Computed values

rhombohedral Bi<sub>2</sub>Te<sub>3</sub>(0001) with a tetragonal TaP(103) overlayer | r2SCAN+rVV10 (remark: this method failed a lab check: work of separation) | ideal work of separation: 0.489 J m-2
NaScAs<sub>2</sub>O<sub>7</sub> (C2, monoclinic), -1% (001) biaxial strain | PET-OMAD-S (machine-learned potential) | V/N: 13.2 Å³/atom
Ba2Cu2NiF12 (P-1) | r2SCAN+U | mean atoms-in-molecules (AIM) basin volume for Ba: 23.3 Å^3 | mean atoms-in-molecules (AIM) basin volume for Cu: 7.1 Å^3 | mean atoms-in-molecules (AIM) basin volume for Ni: 8.2 Å^3 | mean atoms-in-molecules (AIM) basin volume for F: 12.9 Å^3
CaCuAl (P-62m, hexagonal) | mBEEF | formation energy per atom: -0.24 eV per atom
vulcanite cupric telluride (Pmmn, orthorhombic) | r2SCAN+rVV10 | bare conduction-electron plasma energy E<sub>p</sub>: 5.34 eV | lowest principal unscreened plasma frequency: 1.21 eV | position of the lowest plasmon resonance: 16.56 eV | plasmonic quality factor −ε<sub>1</sub>/ε<sub>2</sub> at 633 nm: 0.51 | total solar absorptance of an opaque surface: 48 %
Rb3Y2ScTe6 (C2/m) | r2SCAN+rVV10 | electric field gradient V<sub>zz</sub> at Y: 0.41 ×10²¹ V/m² | quadrupole asymmetry parameter for yttrium: 0.20 | electric field gradient V<sub>zz</sub> at Sc: -0.20 ×10²¹ V/m² | quadrupole asymmetry parameter for scandium: 0.55 | unsigned quadrupole coupling constant (QCC) of Sc: 1.07 MHz | Sc NQR frequency ν<sub>NQR</sub> (highest line): 0.222 MHz
Zn<sub>2</sub>CdHg<sub>2</sub>Se<sub>2</sub>Te<sub>3</sub> (P1, triclinic), P1-type order, 59% pairs of dissimilar atoms | r2SCAN | conduction-band effective mass: 0.05 m₀
RbKIn2Pb2 (P4mm) | r2SCAN | Im ε<sub>inter</sub> at ħω = 3 eV: 14 | Im ε<sub>inter</sub> at ħω = 5 eV: 2.7
ordered Mg<sub>0.5</sub>Zn<sub>0.5</sub>In<sub>7</sub> (P4/mmm, tetragonal) | r2SCAN | ε<sub>1</sub> at 633 nm: -43 | imaginary dielectric function ε<sub>2</sub>(633 nm): 15
CaMnAgP (P4/nmm, tetragonal) | r2SCAN | mean atoms-in-molecules (AIM) basin volume for Ca: 14.4 Å^3 | mean atoms-in-molecules (AIM) basin volume for Mn: 12.3 Å^3 | mean atoms-in-molecules (AIM) basin volume for Ag: 26.2 Å^3 | mean atoms-in-molecules (AIM) basin volume for P: 27.1 Å^3
Lu<sub>3</sub>Hf on top of a-SiO<sub>2</sub> | r2SCAN (remark: a learned potential made the glass) | EWF: 3.317 eV | Φ<sub>m</sub>,vac (separated metal slab): 2.928 eV | unrelaxed work of separation: 3.285 J m-2
C10H10Cl2N2O2 (P21) | r2SCAN+rVV10 | energy separation between the two highest valence bands: 0.00 eV